Q: What does r2SCAN give for RbICl2 (space group Pa-3)?
A: The total spin moment is 0.00 μB/formula unit.

Task: estimate the HSEsol result for Ca5Te4S (space group I-4m2).
Answer: total spin moment 0.00 μB/formula unit

Task: estimate the r2SCAN result for CsNbSe2 (space group P63/mmc).
Answer: total spin moment 0.00 μB/formula unit

Task: estimate the r2SCAN result for Cu2Mn3O8 (space group C2/m).
Answer: total spin moment 0.00 μB/formula unit

Q: What does r2SCAN+U give for Na3MoO4Cl (space group P4/nmm, #129)?
A: The total spin moment is 0.00 μB/formula unit.

Task: estimate the r2SCAN+rVV10 result for Cd3ZnTe4 (space group P-43m, #215).
Answer: total spin moment 0.00 μB/formula unit

Task: estimate the rev-vdW-DF2 result for Ge2As2Te5 (space group P-3m1, #164).
Answer: total spin moment 0.00 μB/formula unit

Task: estimate the HSE06 result for SrCaTi2O6 (space group Ama2, #40).
Answer: total spin moment 0.00 μB/formula unit